First-principles data

With r2SCAN meta-GGA, we obtain for Sc2FeGa4Ge2 (I4/mmm) a formation energy per atom of -0.44 eV atom⁻¹.
Experiment gives Fe2O3 (R-3c) a saturation moment per atom of 0.002 μB (α (hematite), in a saturating field, along perpendicular to [111], weak ferromagnetic moment of canted antiferromagnet). Calculations on alpha-Fe2O3 (R-3c, No. 167) with revTPSS (remark: in its own antiferromagnetic order) yield a total magnetic moment per atom of 0.00 μB/atom.
Calculations on SrThV2O6 (P21/m, No. 11) with r2SCAN+U yield a volume per atom of 12.1 Å3/atom.
Calculations on MnCo3B4 (Pm, No. 6) with r2SCAN meta-GGA yield a shear modulus of elasticity of 143 GPa and a Young's modulus of 363 GPa.
With r2SCAN meta-GGA, we obtain for Ga3Te4 (C2/m, No. 12) a formation energy per atom of -0.25 eV atom⁻¹.
With GGA-PBEsol, we obtain for KAgF2 (R-3m, No. 166) a calculated smallest direct gap of 3.440 eV.
With full matrix elements in PBEsol, on HSE06's bands, we obtain for MgTe (F-43m, No. 216) a full-matrix-element hole mobility of 38 cm²/(V s).
With r2SCAN meta-GGA, we obtain for SrCaAg2 (P4/mmm, No. 123) an Ag 4d PDOS per atom integrated over occupied states of 9.9 and a band center ε_4d − EF of occupied Ag states of -4.99 eV.
Calculations on Ca on Al's site next to Y on Al's site in alpha-Al2O3 (R-3c) with r2SCAN meta-GGA yield an E_rel (lowest found at r = 3.85 Å, q = -1, zero at the nearest pair) of 0.22 eV.
With r2SCAN meta-GGA, we obtain for NbNi3 (Pmmn, No. 59) a DOS at the Fermi level of 0.63 per eV per atom.
Calculations on HfSe3 (Cmcm, No. 63) (under 1 GPa) with BEEF-vdW yield a calculated smallest direct gap of 0.577 eV.
Calculations on Mo2Sb2O11 (R-3m, No. 166) with r2SCAN+rVV10 yield a principal component of the electric field gradient at the molybdenum site of -1.28 ×10²¹ V/m², a (Vxx − Vyy)/Vzz at the Mo site of 0.00, a modulus of the molybdenum nuclear quadrupole coupling e²Qq/h of 0.681 MHz, a highest-frequency Mo NQR line of 0.204 MHz, a principal component of the electric field gradient at the antimony site of 3.99 ×10²¹ V/m² and a (Vxx − Vyy)/Vzz at the Sb site of 0.00.